Compound	Space group	System	Method	Remark	Result
NaYPO4F	#12	v_Na, at the chemical potential limit most favorable to the defect	r2SCAN with HSE06 band edges	further charges may be stable	formation energy with Fermi level in mid gap -0.73 eV
Mg2Co3Ga5	C2/c	-	r2SCAN meta-GGA	-	net moment 0.00 μB/atom